Formula & Space group & Theory & Result \\
\hline
tetragonal La$_{2}$CuAg$_{3}$Sn$_{4}$ & P-4m2, #115 & r²SCAN & ρλ along the worst axis 31.8 ×10⁻¹⁶ Ω m² \\
orthorhombic Mg$_{8}$Ir$_{2}$Pt & Immm, #71 & r²SCAN & ρλ along the worst axis 18.5 ×10⁻¹⁶ Ω m² \\
hexagonal HfAgGa & P-6m2, #187 & r²SCAN & ρλ along the worst axis 18.7 ×10⁻¹⁶ Ω m² \\
NbPd2Zn & P4/mmm & r²SCAN & ρλ along the worst axis 11.9 ×10⁻¹⁶ Ω m² \\
tetragonal MgCrSe$_{2}$ & P4/mmm, #123 & r²SCAN & ρλ along the worst axis 28.3 ×10⁻¹⁶ Ω m² \\
CaGeSi & R-3m & r²SCAN & ρλ along the worst axis 90.5 ×10⁻¹⁶ Ω m² \\
tetragonal Hf$_{5}$NiRu$_{4}$ & P4/mmm, #123 & r²SCAN & ρλ along the worst axis 30.8 ×10⁻¹⁶ Ω m² \\
monoclinic CoPdPt & C2/m, #12 & r²SCAN & ρλ along the worst axis 9.51 ×10⁻¹⁶ Ω m²; current spin polarization 16 % \\